First-principles data

DFT (r2SCAN) predicts that rhombohedral AgMn₃NbO₆ (R-3c) has a total spin moment of 0.00 μB per formula unit.
revPBE+D3 gives Heusler Ni₂ZrAl a magnetic moment per formula unit of 0.00 μB.
DFT (PBE) gives hexagonal LaAuGe (P6₃mc) a total spin moment of 0.00 μB per formula unit.
r2SCAN+U predicts that orthorhombic MoPO₄ (Cmcm) has a magnetic moment per formula unit of 0.00 μB.
r2SCAN+U gives monoclinic Ca₂NpO₅ (C2/c) a magnetic moment of 0.00 μB/formula unit.
DFT (r2SCAN) predicts that SnTe3 (P21) has a net moment m per formula unit of 0.00 μ_B.
hybrid DFT (HSE06) predicts that orthorhombic Sn₄Te₃S (Pmn2₁) has a net moment of 0.00 μB/formula unit.
DFT (r2SCAN) predicts that monoclinic GdHfF₇ (P2₁) has a net moment m per formula unit of 0.00 μ_B.
DFT (r2SCAN) gives PuGe2 (I41/amd) a net moment m per formula unit of 0.00 μ_B.
DFT (r2SCAN) predicts that orthorhombic TaNbS₃ (Cmc2₁) has a net magnetic moment of 0.00 μB per formula unit.
DFT (r2SCAN) gives monoclinic CoNi₂Pt₂ (C2) (remark: another spin order may be lower) a magnetic moment of 4.43 μB/formula unit.
DFT (r2SCAN) predicts that rhombohedral Sc₃Ni₂Cu₅Zn₄ (R-3m) has a total magnetic moment of 0.00 μB/formula unit.
r2SCAN+rVV10 gives trigonal MgBeZnAs₂ (P3m1) a magnetic moment of 0.00 μB per formula unit.
r2SCAN+rVV10 predicts that CsTaCl6 (C2/c) has a net moment m per formula unit of 0.00 μ_B.
PBE+D3(BJ) predicts that ReSSe (Imm2) has a total spin moment of 0.27 μB per formula unit.
DFT (PBE) gives orthorhombic HfTiV₂O₈ (C222) (remark: another spin order may be lower) a total magnetic moment per formula unit of 1.99 μB.